Calculated properties

Task: estimate the r2SCAN result for YCuIn (P-62m).
Answer: temperature coefficient of resistivity at room temperature 0.35 % per K, specific electrical resistance at 77 K 4.7 uOhm cm, 8 nm wire resistivity at room temperature along the best of three axes 16 uOhm cm, current-weighted MFP at room temperature 8.4 nm, transport relaxation time τ_tr (Drude model, 300 K) 14 fs and electronic thermal conductivity from the Wiedemann–Franz law at room temperature 30 W/m·K

Q: What does r2SCAN give for Pt₂Ge (I4/mmm, no. 139)?
A: The temperature coefficient of resistivity at room temperature is 0.35 % per K, the specific electrical resistance at 77 K is 1.2 uOhm cm, the 8 nm wire resistivity at room temperature along the best of three axes is 13 uOhm cm, the current-weighted MFP at room temperature is 24 nm, the transport relaxation time τ_tr (Drude model, 300 K) is 16 fs and the electronic thermal conductivity from the Wiedemann–Franz law at room temperature is 120 W/m·K.

Q: What does r2SCAN give for Ti₂MnRh (P4/mmm, no. 123)?
A: The temperature coefficient of resistivity at room temperature is 0.40 % per K, the specific electrical resistance at 77 K is 1.1 uOhm cm, the 8 nm wire resistivity at room temperature along the best of three axes is 42 uOhm cm, the current-weighted MFP at room temperature is 34 nm, the transport relaxation time τ_tr (Drude model, 300 K) is 59 fs and the electronic thermal conductivity from the Wiedemann–Franz law at room temperature is 65 W/m·K.

Q: What does PBEsol + spin-orbit coupling give for BiIn₃Te₂ (I4/mmm, no. 139)?
A: The temperature coefficient of resistivity at room temperature is 0.34 % per K, the specific electrical resistance at 77 K is 5.5 uOhm cm, the 8 nm wire resistivity at room temperature along the best of three axes is 37 uOhm cm, the current-weighted MFP at room temperature is 7.2 nm, the transport relaxation time τ_tr (Drude model, 300 K) is 6.6 fs and the electronic thermal conductivity from the Wiedemann–Franz law at room temperature is 30 W/m·K.

Q: What does PBEsol + spin-orbit coupling give for VWMo₂ (Fm3̄m, no. 225)?
A: The temperature coefficient of resistivity at room temperature is 0.39 % per K, the specific electrical resistance at 77 K is 0.44 uOhm cm, the 8 nm wire resistivity at room temperature along the best of three axes is 15 uOhm cm, the current-weighted MFP at room temperature is 18 nm, the transport relaxation time τ_tr (Drude model, 300 K) is 20 fs and the electronic thermal conductivity from the Wiedemann–Franz law at room temperature is 160 W/m·K.

Q: What does PBEsol + spin-orbit coupling give for L12 PtCu₃?
A: The temperature coefficient of resistivity at room temperature is 0.36 % per K, the specific electrical resistance at 77 K is 0.70 uOhm cm, the 8 nm wire resistivity at room temperature along the best of three axes is 14 uOhm cm, the current-weighted MFP at room temperature is 24 nm, the transport relaxation time τ_tr (Drude model, 300 K) is 29 fs and the electronic thermal conductivity from the Wiedemann–Franz law at room temperature is 170 W/m·K.

Q: What does PBEsol + spin-orbit coupling give for AuSb2 (Pa-3)?
A: The temperature coefficient of resistivity at room temperature is 0.34 % per K, the specific electrical resistance at 77 K is 5.3 uOhm cm, the 8 nm wire resistivity at room temperature along the best of three axes is 52 uOhm cm, the current-weighted MFP at room temperature is 7.7 nm, the transport relaxation time τ_tr (Drude model, 300 K) is 9.3 fs and the electronic thermal conductivity from the Wiedemann–Franz law at room temperature is 30 W/m·K.

Q: What does r2SCAN give for BaIr2GaAs (I4mm)?
A: The temperature coefficient of resistivity at room temperature is 0.35 % per K, the specific electrical resistance at 77 K is 4.9 uOhm cm, the 8 nm wire resistivity at room temperature along the best of three axes is 32 uOhm cm, the current-weighted MFP at room temperature is 13 nm, the transport relaxation time τ_tr (Drude model, 300 K) is 21 fs and the electronic thermal conductivity from the Wiedemann–Franz law at room temperature is 29 W/m·K.

Task: estimate the r2SCAN result for CsCl-type NdTl.
Answer: temperature coefficient of resistivity at room temperature 0.34 % per K, specific electrical resistance at 77 K 8.3 uOhm cm, 8 nm wire resistivity at room temperature along the best of three axes 74 uOhm cm, current-weighted MFP at room temperature 11 nm, transport relaxation time τ_tr (Drude model, 300 K) 11 fs and electronic thermal conductivity from the Wiedemann–Franz law at room temperature 20 W/m·K

Task: estimate the r2SCAN result for Ti4ON3 (Pm-3m).
Answer: temperature coefficient of resistivity at room temperature 0.39 % per K, specific electrical resistance at 77 K 3.3 uOhm cm, 8 nm wire resistivity at room temperature along the best of three axes 33 uOhm cm, current-weighted MFP at room temperature 2.2 nm, transport relaxation time τ_tr (Drude model, 300 K) 3.0 fs and electronic thermal conductivity from the Wiedemann–Franz law at room temperature 26 W/m·K

Q: What does PBEsol + spin-orbit coupling give for ThIrSi₃ (I4mm, no. 107)?
A: The temperature coefficient of resistivity at room temperature is 0.38 % per K, the specific electrical resistance at 77 K is 5.2 uOhm cm, the 8 nm wire resistivity at room temperature along the best of three axes is 45 uOhm cm, the current-weighted MFP at room temperature is 6.0 nm, the transport relaxation time τ_tr (Drude model, 300 K) is 9.9 fs and the electronic thermal conductivity from the Wiedemann–Franz law at room temperature is 20 W/m·K.

Task: estimate the r2SCAN result for HoRh₂Ge₂ (I4/mmm, no. 139).
Answer: temperature coefficient of resistivity at room temperature 0.36 % per K, specific electrical resistance at 77 K 4.8 uOhm cm, 8 nm wire resistivity at room temperature along the best of three axes 27 uOhm cm, current-weighted MFP at room temperature 6.6 nm, transport relaxation time τ_tr (Drude model, 300 K) 10 fs and electronic thermal conductivity from the Wiedemann–Franz law at room temperature 26 W/m·K